DFT results

Task: estimate the PBEsol result for intermetallic FeBi [Cmcm, orthorhombic] (remark: not the ground state).
Answer: volume of the conventional unit cell 160.9 Å³, number of formula units Z 4 and volume per atom 20.11 Å³

Q: What does SevenNet-0 (machine-learned potential) give for the potassium erbium sulfide KErS2 [R-3m, rhombohedral] (remark: not the ground state)?
A: The volume of the conventional unit cell (hexagonal axes) is 310.0 Å³ and the number of formula units Z is 3.

Task: estimate the rev-vdW-DF2 result for SiBr2Cl2 [C2/c].
Answer: volume of the conventional unit cell 618.0 Å³ and number of atoms in the cell 20

Q: What does rev-vdW-DF2 give for SnSSe [P6_3mc, hexagonal]?
A: The volume of the conventional unit cell (Z = 2) is 148.6 Å³.

Q: What does r2SCAN give for Cu2PS4 [I-42m, tetragonal]?
A: The volume of the conventional unit cell (14 atoms) is 271.4 Å³.

Task: estimate the mBEEF result for intermetallic YZr3 [P-6m2, hexagonal].
Answer: volume of the conventional unit cell (Z = 1) 100.8 Å³ and volume per atom 25.20 Å³

Task: estimate the r²SCAN+rVV10 result for Sc3SnC [Pm-3m].
Answer: volume of the conventional unit cell (Z = 1) 91.85 Å³ and volume per atom 18.37 Å³

Task: estimate the r2SCAN result for intermetallic Zr3RhCu2Al3 [P-62m, hexagonal].
Answer: volume of the conventional unit cell (Z = 1) 151.0 Å³

Q: What does PBE give for Cu [Fm-3m]?
A: The volume of the conventional unit cell (4 atoms) is 47.14 Å³.

Q: What does optB86b-vdW give for the lanthanum zirconium sulfide La2ZrS5 [Pnma, orthorhombic]?
A: The volume of the conventional unit cell (32 atoms) is 691.2 Å³.

Task: estimate the PBE result for the indium aluminum phosphide In4AlP5 [I-4, tetragonal].
Answer: volume of the conventional unit cell 503.8 Å³ and number of atoms in the cell 20

Q: What does PBEsol give for rock-salt NiO (remark: not the ground state)?
A: The volume of the conventional unit cell is 69.55 Å³ and the number of atoms in the cell is 8.

Q: What does r2SCAN give for AlNaSiS4 [Cmcm, orthorhombic]?
A: The volume of the conventional unit cell is 621.3 Å³ and the number of atoms in the cell is 28.

Q: What does PBE give for Mn5O8H4Br2 [Cm, monoclinic]?
A: The volume of the conventional unit cell is 552.5 Å³, the number of formula units Z is 2 and the volume per atom is 14.54 Å³.

Task: estimate the MACE-MPA-0 (machine-learned potential) result for the indium tin sulfide In2SnS4 [Cmcm, orthorhombic].
Answer: volume of the conventional unit cell 637.2 Å³ and number of formula units Z 4

Task: estimate the r2SCAN result for the copper aluminum tin sulfide Cu13Al2SnS16 [Cm, monoclinic].
Answer: volume of the conventional unit cell 1137 Å³ and number of formula units Z 2

Task: estimate the r²SCAN+U result for LiTiSi2O6 [C2/c].
Answer: volume of the conventional unit cell (Z = 4) 428.4 Å³ and volume per atom 10.71 Å³

Task: estimate the r2SCAN result for Cu3GeCl2F6 [C2/m].
Answer: volume of the conventional unit cell 336.5 Å³ and number of atoms in the cell 24

Q: What does HSE06 give for La2Zr2O7 [Fd-3m]?
A: The volume of the conventional unit cell is 1254 Å³ and the number of formula units Z is 8.

Task: estimate the r²SCAN+rVV10 result for BiLa6As2P3 [C2/m, monoclinic].
Answer: volume of the conventional unit cell (Z = 2) 710.6 Å³

Task: estimate the CHGNet 0.3.0 (machine-learned potential) result for GaYCO [R-3m, rhombohedral].
Answer: volume of the conventional unit cell (hexagonal axes) 338.3 Å³ and number of formula units Z 6

Task: estimate the HSE12 result for V6WSn [Pm-3].
Answer: volume of the conventional unit cell (Z = 1) 113.8 Å³

Task: estimate the PBEsol result for the sodium indium telluride NaInTe2 [I4/mcm, tetragonal].
Answer: volume of the conventional unit cell (Z = 4) 481.3 Å³

Q: What does r2SCAN give for Al2CO [P-6m2, hexagonal]?
A: The volume of the conventional unit cell is 41.71 Å³, the number of formula units Z is 1 and the volume per atom is 10.43 Å³.